First-principles data

CaTiP₂O₈ (space group P-3m1, #164) by r2SCAN => bulk modulus 98 GPa